Calculated properties

Crystal & Space group & Case & Theory & Remark & Result \\
\hline
Ni$_2$AlMo$_3$ & No. 156 & - & r2SCAN & - & E$_f$ 0.15 eV atom⁻¹ \\
Y2Ir3CuAl4 & P-4m2 & - & r2SCAN & - & per-atom electron population of the occupied Y(4d) states 1.9; barycentre of the filled part of the Y 4d band referenced to the Fermi energy -2.86 eV; per-atom electron population of the occupied Ir(5d) states 8.3; barycentre of the filled part of the Ir 5d band referenced to the Fermi energy -2.95 eV; per-atom electron population of the occupied Cu(3d) states 9.7; barycentre of the filled part of the Cu 3d band referenced to the Fermi energy -3.61 eV \\
K$_4$(H$_2$P$_2$O$_7$)$_2$·H$_2$O & No. 15 & H monovacancy (V$_\text{H}$), 8f site at (0.09, 0.3, 0.65), most favorable growth conditions for the defect & r²SCAN with HSE06 band edges & further charges may be stable & formation energy in the 0 charge state with the Fermi level at the valence band maximum 1.77 eV; formation energy in the -1 charge state with the Fermi level at the valence band maximum 3.61 eV \\
Mo$_2$Cu$_3$O$_9$ & No. 2 & - & r²SCAN+DMFT at 600 K, paramagnetic & - & instantaneous local moment from dynamical mean-field theory 0.932 Bohr magnetons; long-time local moment from DMFT 0.83 Bohr magnetons \\